Calculated properties

Al$_{2}$BeSiN$_{4}$ (space group I$\bar{4}$2m, No. 121), electrons as charge carriers / HSE06 + spin-orbit coupling / highest power factor over relaxation time (with a coefficient of at least 100 microvolt per K, 300 K): 2.7 ×10¹⁰ W/(m K² s) / highest power factor over relaxation time (with a coefficient of at least 100 microvolt per K, 600 K): 19 ×10¹⁰ W/(m K² s)
Ba$_{3}$Te$_{4}$O$_{11}$ (space group P$\bar{1}$, No. 2), electrons as charge carriers / HSE06 + spin-orbit coupling / highest power factor over relaxation time (300 K): 5.2 ×10¹⁰ W/(m K² s) / highest power factor over relaxation time (600 K): 5.1 ×10¹⁰ W/(m K² s) / highest power factor over relaxation time (900 K): 4.8 ×10¹⁰ W/(m K² s)
C$_{3}$H$_{12}$NNaO$_{8}$P$_{2}$ (space group P$\bar{1}$, No. 2), electrons as charge carriers / r2SCAN + spin-orbit coupling / highest power factor over relaxation time (300 K): 5.4 ×10¹⁰ W/(m K² s) / highest power factor over relaxation time (600 K): 11 ×10¹⁰ W/(m K² s) / highest power factor over relaxation time (900 K): 14 ×10¹⁰ W/(m K² s)
PbFCl-type SmOCl, hole carriers / HSE06 / highest power factor over relaxation time (300 K): 32 ×10¹⁰ W/(m K² s) / highest power factor over relaxation time (600 K): 64 ×10¹⁰ W/(m K² s) / highest power factor over relaxation time (900 K): 79 ×10¹⁰ W/(m K² s)
HgCuAgSiSe$_{4}$ (space group I$\bar{4}$, No. 82), electrons as charge carriers / r2SCAN + spin-orbit coupling (remark: The undoped crystal's own electrons and holes change the coefficient by 10 μV/K or more up to 10¹⁸ per cm³ at 600 K and up to 10¹⁹ at 900 K, and the second set's often at heavier doping and lower temperature too. Those values hang on the gap, and on giving electrons and holes the same relaxation time. r2SCAN usually makes a gap too narrow. HSE06 gives these bands a gap of 0.80 eV) / highest power factor over relaxation time (with a coefficient of at least 100 microvolt per K, 300 K): 0.80 ×10¹⁰ W/(m K² s) / highest power factor over relaxation time (with a coefficient of at least 100 microvolt per K, 600 K): 3.1 ×10¹⁰ W/(m K² s)
Sc$_{2}$SiO$_{7}$C (space group P$\bar{1}$, No. 2), electrons as charge carriers / HSE06 + spin-orbit coupling / highest power factor over relaxation time (300 K): 11 ×10¹⁰ W/(m K² s) / highest power factor over relaxation time (600 K): 14 ×10¹⁰ W/(m K² s) / highest power factor over relaxation time (900 K): 14 ×10¹⁰ W/(m K² s)
SrHfO3 (space group P4/mbm), electrons / r2SCAN + spin-orbit coupling / highest power factor over relaxation time (with a coefficient of at least 100 microvolt per K, 300 K): 4.6 ×10¹⁰ W/(m K² s) / highest power factor over relaxation time (with a coefficient of at least 100 microvolt per K, 600 K): 20 ×10¹⁰ W/(m K² s)
wurtzite InN, hole carriers / r2SCAN + spin-orbit coupling (remark: The undoped crystal's own electrons and holes change the coefficient by 10 μV/K or more up to 10¹⁹ per cm³ at 300 K, up to 10²⁰ at 600 K and up to 10²⁰ at 900 K, and the second set's often at heavier doping and lower temperature too. Those values, of which some even have their sign reversed, hang on the gap, and on giving electrons and holes the same relaxation time. r2SCAN usually makes a gap too narrow. HSE06 gives these bands a gap of 0.68 eV) / highest power factor over relaxation time (300 K): 12 ×10¹⁰ W/(m K² s) / highest power factor over relaxation time (600 K): 34 ×10¹⁰ W/(m K² s) / highest power factor over relaxation time (900 K): 57 ×10¹⁰ W/(m K² s)
SnMgAg$_{2}$Se$_{4}$ (space group I$\bar{4}$2m, No. 121), hole carriers / r2SCAN + spin-orbit coupling (remark: The undoped crystal's own electrons and holes change the coefficient by 10 μV/K or more up to 10¹⁸ per cm³ at 600 K and up to 10¹⁹ at 900 K, and the second set's often at heavier doping and lower temperature too. Those values, of which some even have their sign reversed, hang on the gap, and on giving electrons and holes the same relaxation time. r2SCAN usually makes a gap too narrow. HSE06 gives these bands a gap of 0.97 eV) / highest power factor over relaxation time (with a coefficient of at least 100 microvolt per K, 300 K): 11 ×10¹⁰ W/(m K² s)
Ruddlesden–Popper TiPrNaO$_{4}$, hole carriers / r2SCAN + spin-orbit coupling / highest power factor over relaxation time (300 K): 19 ×10¹⁰ W/(m K² s) / highest power factor over relaxation time (600 K): 35 ×10¹⁰ W/(m K² s) / highest power factor over relaxation time (900 K): 46 ×10¹⁰ W/(m K² s)
Sb$_{4}$Se$_{3}$ (space group R$\bar{3}$m, No. 166), electrons as charge carriers / r2SCAN + spin-orbit coupling (remark: The undoped crystal's own electrons and holes change the coefficient by 10 μV/K or more up to 10¹⁹ per cm³ at 300 K, up to 10²⁰ at 600 K and up to 10²⁰ at 900 K, and the second set's often at heavier doping and lower temperature too. Those values, of which some even have their sign reversed, hang on the gap, and on giving electrons and holes the same relaxation time. r2SCAN usually makes a gap too narrow. HSE06 gives these bands a gap of 0.04 eV) / highest power factor over relaxation time (300 K): 21 ×10¹⁰ W/(m K² s) / highest power factor over relaxation time (600 K): 50 ×10¹⁰ W/(m K² s) / highest power factor over relaxation time (900 K): 67 ×10¹⁰ W/(m K² s)
La3TiAs5 (space group P63/mcm), holes / r2SCAN + spin-orbit coupling (remark: The undoped crystal's own electrons and holes change the coefficient by 10 μV/K or more up to 10²¹ per cm³ at 300 K, up to 10²¹ at 600 K and up to 10²¹ at 900 K, and the second set's often at heavier doping and lower temperature too. Those values hang on the overlap, and on giving electrons and holes the same relaxation time. r2SCAN can close a real gap. HSE06 gives these bands no gap) / highest power factor over relaxation time (300 K): 4.3 ×10¹⁰ W/(m K² s) / highest power factor over relaxation time (600 K): 10 ×10¹⁰ W/(m K² s) / highest power factor over relaxation time (900 K): 15 ×10¹⁰ W/(m K² s)
BiAlPd$_{2}$Zr$_{2}$ (space group I$\bar{4}$2d, No. 122), hole carriers / r2SCAN + spin-orbit coupling (remark: The undoped crystal's own electrons and holes change the coefficient by 10 μV/K or more up to 10¹⁹ per cm³ at 600 K and up to 10²⁰ at 900 K, and the second set's often at heavier doping and lower temperature too. Those values, of which some even have their sign reversed, hang on the gap, and on giving electrons and holes the same relaxation time. HSE06 gives these bands a gap of 0.68 eV) / highest power factor over relaxation time (300 K): 17 ×10¹⁰ W/(m K² s) / highest power factor over relaxation time (600 K): 36 ×10¹⁰ W/(m K² s) / highest power factor over relaxation time (900 K): 43 ×10¹⁰ W/(m K² s)
AuTe2I (space group Pmma), electrons / r2SCAN + spin-orbit coupling (remark: The undoped crystal's own electrons and holes change the coefficient by 10 μV/K or more up to 10²⁰ per cm³ at 300 K, up to 10²¹ at 600 K and up to 10²¹ at 900 K, and the second set's often at heavier doping and lower temperature too. Those values, of which some even have their sign reversed, hang on the overlap, and on giving electrons and holes the same relaxation time. r2SCAN can close a real gap. HSE06 gives these bands no gap) / highest power factor over relaxation time (300 K): 1.5 ×10¹⁰ W/(m K² s) / highest power factor over relaxation time (600 K): 7.9 ×10¹⁰ W/(m K² s) / highest power factor over relaxation time (900 K): 14 ×10¹⁰ W/(m K² s)
TbNaSe$_{2}$ (space group R$\bar{3}$m, No. 166), electrons as charge carriers / HSE06 / highest power factor over relaxation time (300 K): 12 ×10¹⁰ W/(m K² s) / highest power factor over relaxation time (600 K): 33 ×10¹⁰ W/(m K² s) / highest power factor over relaxation time (900 K): 59 ×10¹⁰ W/(m K² s)
HgP$_{2}$ (space group Pna2$_{1}$, No. 33), electrons as charge carriers / r2SCAN + spin-orbit coupling / highest power factor over relaxation time (300 K): 15 ×10¹⁰ W/(m K² s) / highest power factor over relaxation time (600 K): 38 ×10¹⁰ W/(m K² s) / highest power factor over relaxation time (900 K): 62 ×10¹⁰ W/(m K² s)
alpha-NdB$_{3}$O$_{6}$, hole carriers / HSE06 / highest power factor over relaxation time (300 K): 11 ×10¹⁰ W/(m K² s) / highest power factor over relaxation time (600 K): 25 ×10¹⁰ W/(m K² s) / highest power factor over relaxation time (900 K): 32 ×10¹⁰ W/(m K² s)
AgCaP (space group P$\bar{6}$2m, No. 189), electrons as charge carriers / HSE06 + spin-orbit coupling / highest power factor over relaxation time (with a coefficient of at least 100 microvolt per K, 900 K): 5.0 ×10¹⁰ W/(m K² s)
Cs$_{2}$SiSe$_{4}$ (space group C2/m, No. 12), hole carriers / HSE06 + spin-orbit coupling / highest power factor over relaxation time (300 K): 11 ×10¹⁰ W/(m K² s) / highest power factor over relaxation time (600 K): 16 ×10¹⁰ W/(m K² s) / highest power factor over relaxation time (900 K): 17 ×10¹⁰ W/(m K² s)
TiSrBaSe$_{4}$ (space group P2$_{1}$/m, No. 11), electrons as charge carriers / r2SCAN + spin-orbit coupling / highest power factor over relaxation time (300 K): 7.6 ×10¹⁰ W/(m K² s) / highest power factor over relaxation time (600 K): 12 ×10¹⁰ W/(m K² s) / highest power factor over relaxation time (900 K): 14 ×10¹⁰ W/(m K² s)
MgIn2Se4 (space group R-3m), holes / r2SCAN + spin-orbit coupling (remark: The undoped crystal's own electrons and holes change the coefficient by 10 μV/K or more up to 10¹⁹ per cm³ at 900 K, and the second set's often at heavier doping and lower temperature too. Those values, of which some even have their sign reversed, hang on the gap, and on giving electrons and holes the same relaxation time. r2SCAN usually makes a gap too narrow. HSE06 gives these bands a gap of 1.17 eV) / highest power factor over relaxation time (300 K): 6.7 ×10¹⁰ W/(m K² s) / highest power factor over relaxation time (600 K): 21 ×10¹⁰ W/(m K² s) / highest power factor over relaxation time (900 K): 37 ×10¹⁰ W/(m K² s)
Bi$_{2}$Sr$_{2}$O$_{5}$ (space group P2$_{1}$/m, No. 11), electrons as charge carriers / r2SCAN + spin-orbit coupling / highest power factor over relaxation time (300 K): 21 ×10¹⁰ W/(m K² s) / highest power factor over relaxation time (600 K): 45 ×10¹⁰ W/(m K² s) / highest power factor over relaxation time (900 K): 66 ×10¹⁰ W/(m K² s)
Ba2P2TeO9 (space group P-1), electrons / r2SCAN + spin-orbit coupling / highest power factor over relaxation time (300 K): 6.7 ×10¹⁰ W/(m K² s) / highest power factor over relaxation time (600 K): 11 ×10¹⁰ W/(m K² s) / highest power factor over relaxation time (900 K): 13 ×10¹⁰ W/(m K² s)
VAg$_{3}$O$_{4}$ (space group I$\bar{4}$2m, No. 121), hole carriers / r2SCAN + spin-orbit coupling (remark: The undoped crystal's own electrons and holes change the coefficient by 10 μV/K or more up to 10¹⁸ per cm³ at 600 K and up to 10¹⁹ at 900 K, and the second set's often at heavier doping and lower temperature too. Those values, of which some even have their sign reversed, hang on the gap, and on giving electrons and holes the same relaxation time. r2SCAN usually makes a gap too narrow. HSE06 gives these bands a gap of 1.98 eV) / highest power factor over relaxation time (300 K): 18 ×10¹⁰ W/(m K² s) / highest power factor over relaxation time (600 K): 29 ×10¹⁰ W/(m K² s) / highest power factor over relaxation time (900 K): 31 ×10¹⁰ W/(m K² s)